Ta$_4$CaO$_{11}$ [P6$_3$22, No. 182] was studied in r²SCAN, where its modulus of elasticity in shear equals 57 GPa and its elastic modulus equals 155 GPa.
orthorhombic BiSbSe$_3$ [Pnma, No. 62] was studied in r2SCAN+rVV10, where its modulus of elasticity in shear equals 15 GPa and its elastic modulus equals 40 GPa.
ZnMg$_5$ [Pmma, No. 51] was studied in r²SCAN, where its modulus of elasticity in shear equals 20.7 GPa, its elastic modulus equals 53.6 GPa, its lateral contraction ratio ν equals 0.29, its D$_{calc}$ equals 2.47 g/cm3, its K equals 43.1 GPa and its A^U equals 0.33.
Within r²SCAN, AgZnRhF6 [P-31c] is found to have a modulus of elasticity in shear of 16.2 GPa, an elastic modulus of 44.3 GPa, a lateral contraction ratio ν of 0.37, a D$_{calc}$ of 5.13 g/cm3, a K of 50.2 GPa and an A^U of 0.98.
Within r²SCAN, PdWTi$_2$ [P4/mmm, No. 123] is found to have a modulus of elasticity in shear of 63.5 GPa, an elastic modulus of 171 GPa, a lateral contraction ratio ν of 0.34, a D$_{calc}$ of 10.2 g/cm3, a K of 182 GPa and an A^U of 0.12.
Within r²SCAN, Pt$_3$Ce [Pm-3m, No. 221] is found to have a modulus of elasticity in shear of 69.2 GPa, an elastic modulus of 185 GPa, a lateral contraction ratio ν of 0.34, a D$_{calc}$ of 16.9 g/cm3, a K of 188 GPa and an A^U of 0.00.
Experimentally, UMnSe3 (Cmcm) has a density of 7.63 g/cm³ (orthorhombic, X-ray density). Within r²SCAN, UMnSe$_3$ [Cmcm, No. 63] is found to have a modulus of elasticity in shear of 33.3 GPa, an elastic modulus of 86.5 GPa, a lateral contraction ratio ν of 0.30, a D$_{calc}$ of 7.60 g/cm3, a K of 69.9 GPa and an A^U of 0.22.
Within r²SCAN, Al$_3$V$_4$Ti$_2$ [C2/m, No. 12] is found to have a modulus of elasticity in shear of 67.5 GPa, an elastic modulus of 170 GPa, a lateral contraction ratio ν of 0.26, a D$_{calc}$ of 4.61 g/cm3, a K of 120 GPa and an A^U of 1.8.
Within r²SCAN, Cu$_2$SrO$_2$ [I4$_1$/amd, No. 141] is found to have a modulus of elasticity in shear of 29 GPa and an elastic modulus of 79 GPa.
Within r²SCAN, Ga$_5$RhZr$_3$ [P-62m, No. 189] is found to have a modulus of elasticity in shear of 78.9 GPa, an elastic modulus of 199 GPa, a lateral contraction ratio ν of 0.26, a D$_{calc}$ of 7.79 g/cm3, a K of 136 GPa and an A^U of 0.39.
GaTi$_3$O [Cmcm, No. 63] was studied in r²SCAN, where its modulus of elasticity in shear equals 81 GPa and its elastic modulus equals 209 GPa.
Within r²SCAN, AlCuPdTi [F-43m, No. 216] is found to have a modulus of elasticity in shear of 50.1 GPa, an elastic modulus of 136 GPa, a lateral contraction ratio ν of 0.36, a D$_{calc}$ of 7.14 g/cm3, a K of 162 GPa and an A^U of 4.1.
Within r2SCAN+rVV10, ordered In$_{0.125}$Al$_{0.875}$As [F-43m, No. 216] is found to have a modulus of elasticity in shear of 42 GPa and an elastic modulus of 106 GPa.
Rb2Er(SeO3)F3 [R3m] was studied in r2SCAN+rVV10, where its modulus of elasticity in shear equals 30 GPa and its elastic modulus equals 74 GPa.
Within r²SCAN, La5CoAl2 [Pbam] is found to have a modulus of elasticity in shear of 13.9 GPa, an elastic modulus of 37.4 GPa, a lateral contraction ratio ν of 0.34, a D$_{calc}$ of 5.60 g/cm3, a K of 37.9 GPa and an A^U of 2.2.
Co$_5$Si [Cmmm, No. 65] was studied in r²SCAN, where its modulus of elasticity in shear equals 74.9 GPa, its elastic modulus equals 198 GPa, its lateral contraction ratio ν equals 0.32, its D$_{calc}$ equals 8.23 g/cm3, its K equals 182 GPa and its A^U equals 5.4.
Within r²SCAN, Ti$_2$ON$_2$ [P1, No. 1] is found to have a modulus of elasticity in shear of 115 GPa, an elastic modulus of 295 GPa, a lateral contraction ratio ν of 0.29, a D$_{calc}$ of 4.43 g/cm3, a K of 231 GPa and an A^U of 0.01.
Within r²SCAN, IrMn$_3$Hf$_2$ [R-3m, No. 166] is found to have a modulus of elasticity in shear of 89 GPa and an elastic modulus of 219 GPa.
CoNi3 [Imm2] was studied in r²SCAN, where its modulus of elasticity in shear equals 87.7 GPa, its elastic modulus equals 232 GPa, its lateral contraction ratio ν equals 0.33, its D$_{calc}$ equals 9.23 g/cm3, its K equals 222 GPa and its A^U equals 0.42.
AuCuGe [P4/nmm, No. 129] was studied in r²SCAN, where its modulus of elasticity in shear equals 17.4 GPa, its elastic modulus equals 49.6 GPa, its lateral contraction ratio ν equals 0.43, its D$_{calc}$ equals 11.6 g/cm3, its K equals 111 GPa and its A^U equals 1.5.
Within r²SCAN, SrLaRh2In4 [Amm2] is found to have a modulus of elasticity in shear of 28.1 GPa, an elastic modulus of 74.3 GPa, a lateral contraction ratio ν of 0.32, a D$_{calc}$ of 7.88 g/cm3, a K of 69.1 GPa and an A^U of 1.6.
ScY$_4$ [I4/mmm, No. 139] was studied in r²SCAN, where its modulus of elasticity in shear equals 27.0 GPa, its elastic modulus equals 66.5 GPa, its lateral contraction ratio ν equals 0.23, its D$_{calc}$ equals 4.20 g/cm3, its K equals 41.4 GPa and its A^U equals 1.3.
Within r²SCAN, spinel CuFeRh4S8 [F-43m] is found to have a modulus of elasticity in shear of 48.9 GPa, an elastic modulus of 128 GPa, a lateral contraction ratio ν of 0.31, a D$_{calc}$ of 5.47 g/cm3, a K of 115 GPa and an A^U of 0.00.
Within r²SCAN, Pt$_8$Ir [I4/mmm, No. 139] is found to have a modulus of elasticity in shear of 72.2 GPa, an elastic modulus of 199 GPa, a lateral contraction ratio ν of 0.38, a D$_{calc}$ of 21.3 g/cm3 and a K of 270 GPa.